Simulation summary

1. Pb₂IF₃ (Cmcm, orthorhombic): r2SCAN shifted to the HSE06 gap refractive index along the a axis at 589 nm 2.14, refractive index for 589 nm light polarised parallel to the b-axis 2.03, n (E ∥ c, λ = 589 nm) 2.12
2. YRh₂In₂ (P2₁/m, monoclinic): DFT (r2SCAN) CIELAB lightness L* 76, CIELAB a* 1, CIELAB b* 5, metric chroma C*ab 5
3. K₃Ca₂BiO₆ (C2/m, monoclinic): r2SCAN shifted to the HSE06 gap index of refraction at 589 nm for light polarized perpendicular to the ab-plane 1.87, refractive index along the a axis at 589 nm 1.95, refractive index for 589 nm light polarised parallel to the b-axis 1.95
4. RaHBr (P4/nmm, tetragonal): r2SCAN+rVV10 shortest Ra–H bond length 2.76 Å, shortest Ra–Br bond length 3.45 Å